crystal & symmetry & theory & result \\
\hline
polar orthorhombic ZrO$_{2}$ & - & GGA-PBEsol & unit cell volume 134.6 Å³; number of formula units Z 4; volume per atom 11.22 Å³ \\
Rh3CuSn2 & P-3m1 & r²SCAN & cell volume V (Z = 1) 92.28 Å³; volume per atom 15.38 Å³ \\
tausonite (TiSrO$_{3}$) & - & GGA-PBEsol & volume of the unit cell 59.08 Å³; number of atoms in the cell 5; volume per atom 11.82 Å³ \\
BiSc$_{2}$S & Pmmn & PET-OMAD-S (machine-learned potential) & unit cell volume (8 atoms) 174.2 Å³ \\
VTiAgO$_{5}$ & P2$_{1}$/c & r²SCAN & conventional cell volume (Z = 4) 406.4 Å³; volume per atom 12.70 Å³ \\
HgZnMg$_{2}$SSe$_{3}$ & Pm & HSE06 & unit-cell volume 202.4 Å³; number of formula units Z 1 \\
CoMnHf$_{2}$ & P4/mmm & r²SCAN & volume of the unit cell 62.24 Å³; number of formula units Z 1 \\
HP1-SiS$_{2}$ & P2$_{1}$/c & SCAN+rVV10 & unit cell volume 274.9 Å³; number of atoms in the cell 12 \\